Simulation summary

1. CrCoPt$_{2}$ (P4/mmm, tetragonal): r2SCAN ħω_p (intraband, unscreened) 4.75 eV, solar absorptance at zero transmittance 36 %, visible light transmittance of a 10 nm film 12 %, mean imaginary part of the interband dielectric function from 800 to 2500 nm 38
2. YCuGa$_{3}$ (I$\bar{4}$m2, tetragonal): r2SCAN ħω_p (intraband, unscreened) 4.52 eV, minimum unscreened plasma energy over polarizations 3.60 eV, lowest plasmon energy ħω_pl 14.46 eV, solar absorptance at zero transmittance 43 %, visible light transmittance of a 10 nm film 22 %, width of the hyperbolic frequency range 0.00 eV
3. V$_{5}$Mo$_{4}$Pd (P4/mmm, tetragonal): r2SCAN ħω_p (intraband, unscreened) 4.70 eV, minimum unscreened plasma energy over polarizations 3.67 eV, lowest plasmon energy ħω_pl 11.30 eV, plasmonic quality factor −ε$_{1}$/ε$_{2}$ at 633 nm 0.23, solar absorptance at zero transmittance 33 %, visible light transmittance of a 10 nm film 16 %
4. Pt$_{8}$InAl$_{2}$ (C2/m, monoclinic): r2SCAN ħω_p (intraband, unscreened) 3.96 eV, minimum unscreened plasma energy over polarizations 3.54 eV, lowest plasmon energy ħω_pl 22.81 eV, plasmonic quality factor −ε$_{1}$/ε$_{2}$ at 633 nm 0.33, solar absorptance at zero transmittance 36 %, visible light transmittance of a 10 nm film 22 %
5. MgPt$_{7}$Sb$_{2}$ (I4/mmm, tetragonal): r2SCAN ħω_p (intraband, unscreened) 5.52 eV, minimum unscreened plasma energy over polarizations 5.36 eV, lowest plasmon energy ħω_pl 19.75 eV, plasmonic quality factor −ε$_{1}$/ε$_{2}$ at 633 nm 0.32, solar absorptance at zero transmittance 35 %, visible light transmittance of a 10 nm film 19 %
6. Ta$_{4}$NbRu (Cmmm, orthorhombic): r2SCAN ħω_p (intraband, unscreened) 5.70 eV, minimum unscreened plasma energy over polarizations 4.20 eV, lowest plasmon energy ħω_pl 14.75 eV, solar absorptance at zero transmittance 36 %, visible light transmittance of a 10 nm film 13 %, width of the hyperbolic frequency range 0.00 eV
7. Mg$_{7}$In$_{6}$ (R$\bar{3}$m, rhombohedral): r2SCAN ħω_p (intraband, unscreened) 6.77 eV, minimum unscreened plasma energy over polarizations 6.60 eV, lowest plasmon energy ħω_pl 11.14 eV, plasmonic quality factor −ε$_{1}$/ε$_{2}$ at 633 nm 2.5, solar absorptance at zero transmittance 11 %, visible light transmittance of a 10 nm film 19 %
8. BaMg12Au6 (R-3m): r2SCAN ħω_p (intraband, unscreened) 4.16 eV, lowest plasmon energy ħω_pl 9.13 eV, plasmonic quality factor −ε$_{1}$/ε$_{2}$ at 633 nm 0.93, solar absorptance at zero transmittance 24 %, visible light transmittance of a 10 nm film 26 %, width of the hyperbolic frequency range 0.00 eV